Q: What does HSE06 give for the Ni-Sn compound Ni2Sn [Fd-3m]?
A: The lowest optical-branch frequency at the BZ center (negative for an imaginary mode) is -42.44 cm-1.

Task: estimate the LDA result for In2Sn [C2/m].
Answer: lowest optical-branch frequency at the BZ center (negative for an imaginary mode) 34.87 cm-1

Task: estimate the PET-OMat-S (machine-learned potential) result for the Ti-Zn-Ga compound TiZn2Ga [P4/mmm] (at the lattice parameters of VZn2Ga).
Answer: lowest optical-branch frequency at the BZ center (negative for an imaginary mode) 155.2 cm-1

Task: estimate the LDA result for Ag2ZnPbS4 [I-4].
Answer: lowest optical-branch frequency at the BZ center (negative for an imaginary mode) 33.96 cm-1

Q: What does PBEsol give for NaHSe [P21/m]?
A: The lowest optical-branch frequency at the BZ center (negative for an imaginary mode) is 47.82 cm-1, the ε_∞ (isotropic average) is 4.094 and the static refractive index n(0) averaged over directions is 2.023.

Task: estimate the PBEsol+D3(BJ) result for magnesium mercury sulfide (Mg3HgS4) [Cmmm].
Answer: lowest optical-branch frequency at the BZ center (negative for an imaginary mode) 69.23 cm-1

Task: estimate the HSE12 result for the Mg-Zr-Ir-Co compound MgZrIrCo [F-43m].
Answer: lowest optical-branch frequency at the BZ center (negative for an imaginary mode) 191.9 cm-1

Task: estimate the PBEsol result for Au2HgSiS3Se [Cm].
Answer: lowest optical-branch frequency at the BZ center (negative for an imaginary mode) 15.73 cm-1

Task: estimate the PET-OMAD-S (machine-learned potential) result for Ta3NbAsN3 [Cm].
Answer: lowest optical-branch frequency at the BZ center (negative for an imaginary mode) 112.1 cm-1

Q: What does SevenNet-0 (machine-learned potential) give for Sr2RuInO6 [Fm-3m] (on the lattice of Sr2RuAlO6)?
A: The lowest optical-branch frequency at the BZ center (negative for an imaginary mode) is -216.7 cm-1.

Task: estimate the PBEsol result for tantalum titanium nitride (TaTiN2) [Cmc21].
Answer: lowest optical-branch frequency at the BZ center (negative for an imaginary mode) 160.8 cm-1, λ_ep 0.406 and electron mean free path (EMFP) at 300 K 4.232 nm

Task: estimate the r2SCAN result for sodium niobium oxide (Na7NbO6) [R3].
Answer: lowest optical-branch frequency at the BZ center (negative for an imaginary mode) 73.83 cm-1, ε_∞ (isotropic average) 3.151, static refractive index n(0) averaged over directions 1.775 and double refraction (n_e − n_o) -0.025

Task: estimate the r2SCAN result for Sn3NO4F3 [R3] (under 10 GPa).
Answer: lowest optical-branch frequency at the BZ center (negative for an imaginary mode) 45.63 cm-1

Q: What does GFN1-xTB (tight binding) give for Si [C2/m] (+3.6% (010) biaxial strain, out-of-plane dimension fixed)?
A: The lowest optical-branch frequency at the BZ center (negative for an imaginary mode) is 98.37 cm-1.

Task: estimate the SevenNet-l3i5 (machine-learned potential) result for magnesium mercury telluride (Mg2Hg3Te5) [I-4m2].
Answer: lowest optical-branch frequency at the BZ center (negative for an imaginary mode) 19.30 cm-1

Q: What does PET-MAD-S 1.6 (machine-learned potential) give for NbPt [Amm2] (+1% uniaxial strain along [001], other dimensions held)?
A: The lowest optical-branch frequency at the BZ center (negative for an imaginary mode) is 78.70 cm-1.